Calculated properties

When h⁺ in MgO at +1% and +0.5% strain is calculated with HSE with exact exchange tuned to Koopmans' condition for each design, the self-localisation energy is 0.373 eV, the hopping barrier is 0.103 eV, the optical ionization energy is 1.78 eV and the residual energy after hole removal is 0.000 eV.